Simulation summary

monoclinic BeMg4Si10O25 (P2/c, no. 13) by DD-r²SCANH => computed band gap 9.6 eV
tetragonal intermetallic YAl2Sn (P4/mmm, no. 123) by DFT (r2SCAN) => permittivity at 633 nm (ε1) -8.3, permittivity at 633 nm (ε2) 24